Simulation summary

[r2SCAN] Co9LaSi4 (I4/mcm): shear modulus = 78.0 GPa, E-modulus = 206 GPa, Poisson's coefficient ν = 0.32, ρ = 7.49 g/cc, hydrostatic bulk modulus = 191 GPa, universal elastic anisotropy index = 0.38
[r2SCAN] Ag2MgBa2 (C2/m): average Ba Bader charge = 1.07 e, average Mg Bader charge = 0.95 e, average Ag Bader charge = -1.55 e
[LDA] CoIr3 (Pm-3m): volume = 13.0 Å3/atom
[r2SCAN] Rb2LiInF6 (Fm-3m), neutral Rb vacancy, 40-atom cell: mean outward NN displacement Δr around the defect = 0.058 Å, maximum displacement of a host atom from its unrelaxed position = 0.137 Å
[r2SCAN+U ΔSCF, scaled to measurement] Lu2Ca2LiNaSi2O8F4 (I41/acd): E_abs(Ce³⁺, lowest 4f→5d) = 3.17 eV, E_em(Ce³⁺, 5d → 4f) = 2.86 eV
[r2SCAN+rVV10] C2H8MnN2O4Te2 (P21/c), at 8 gigapascals: volume = 10.6 Å3/atom
[r2SCAN] SmCu4Ag (F-43m), (100) surface: surface energy = 1.46 J m⁻²
[r2SCAN] Sc6S5 (C2/m): ρ(300 K) = 64.0 μΩ-cm